AlMo₂Ti (P4/mmm, no. 123) by AM05 => unit cell volume (4 atoms) 61.47 Å³
Co₃Ru₇W₂ (Pm, no. 6) by r²SCAN (remark: doubtful) => volume of the unit cell 158.3 Å³, number of atoms in the cell 12
Al₃Pt₂Ru₂Ti (P4mm, no. 99) by r²SCAN+SOC => unit cell volume (8 atoms) 112.7 Å³
manganous ferrite (MnFe₂O₄) (Imma, no. 74) by r²SCAN+U => unit cell volume (28 atoms) 306.9 Å³
SSe₂Te₃Zn₆ (Pmm2, no. 25) by Stillinger-Weber (force field) => unit cell volume (12 atoms) 302.1 Å³, volume per atom 25.18 Å³
rhombohedral tetraaluminium tricarbide by LDA => unit-cell volume (hexagonal axes, Z = 3) 236.7 Å³
AgSnY₂ (Amm2, no. 38) by GGA-PBEsol => conventional cell volume (8 atoms) 204.4 Å³
Bi₂FeO₆Ru (Pmm2, no. 25) by MACE-MPA-0 (machine-learned potential) => volume of the conventional unit cell 146.2 Å³, number of atoms in the cell 10
BC₂Ge₂ (I4/mmm, no. 139) by RPBE => volume of the unit cell 129.8 Å³, number of atoms in the cell 10, volume per atom 12.98 Å³
B₂C₅U₅ (Cmmm, no. 65) by r²SCAN => unit-cell volume (Z = 2) 336.0 Å³
ScBr2 (Fm-3m) by GGA-PBEsol => unit-cell volume (Z = 4) 296.7 Å³
B₃Cd₄O₁₀Y (Cm, no. 8) by PBE0 => cell volume (Z = 2) 429.5 Å³
CsCaMnCl5 (C2/c) by r²SCAN+U+rVV10 => volume of the conventional unit cell (32 atoms) 1013 Å³
BiTaN2Cl2 (Cmmm) by GGA-PBE => volume of the unit cell (12 atoms) 230.7 Å³
copper germanium telluride (Cu₂GeTe₃) (Cc, no. 9) by r²SCAN => unit cell volume (24 atoms) 643.2 Å³
CuPt-ordered AsGa₂P (R3m, no. 160) by GGA-PBEsol => unit-cell volume (hexagonal axes) 256.1 Å³, number of formula units Z 3
Ta2Mo5 (I4/mmm) by LDA => cell volume (Z = 2) 219.1 Å³
Se₄SnTi (Imma, no. 74) by r²SCAN => volume of the unit cell (24 atoms) 606.9 Å³
β-antimony dioxide by MACE-MPA-0 (machine-learned potential) => cell volume (24 atoms) 332.1 Å³
LiO₂Ti (I4₁/amd, no. 141) by GGA-PBEsol => unit cell volume 135.8 Å³, number of atoms in the cell 16
InLiS₂Zn (R3m, no. 160) by r²SCAN => unit cell volume (hexagonal axes) 302.2 Å³, number of formula units Z 3
ordered Cd₂Sn₀.₅Si₀.₅O₄ (P2/m, no. 10) by r²SCAN => unit cell volume (14 atoms) 166.7 Å³, volume per atom 11.90 Å³
WC-type vanadium(IV) carbide by MACE-MPA-0 (machine-learned potential) => cell volume V (2 atoms) 18.88 Å³
STeTl (P1, no. 1) by HSEsol => unit cell volume 178.1 Å³, number of formula units Z 2, volume per atom 29.68 Å³